Computed values

Zn2MgTe3 (Cc, #9), antisite Mg on the Zn sublattice (Mg_Zn), site 4a at 0.0 0.25 0.5, in the growth that favours it most by r2SCAN+rVV10 with HSE06 band edges -> formation energy with Fermi level at valence band top (charge 0) 0.05 eV
ScO2 (scandium dioxide) (C2/m, #12), H at an interstitial site (H_i), in equilibrium with the phases into which the crystal would decompose by r2SCAN with HSE06 band edges -> formation energy with Fermi level at valence band top (charge +1) -0.18 eV, formation energy with Fermi level at valence band top (charge -1) 6.46 eV
MgS (magnesium monosulfide) (F-43m, #216), interstitial Mg (Mg_i), in the growth that favours it most by r2SCAN with HSE06 band edges -> formation energy with Fermi level at valence band top (charge +2) -4.27 eV
cotunnite-type CaH2 (Pnma), La on Ca's site, in the growth that favours it most by r2SCAN with HSE06 band edges (remark: further charges may be stable) -> formation energy with Fermi level at valence band top (charge +1) -2.39 eV, formation energy with Fermi level at valence band top (charge -1) 4.89 eV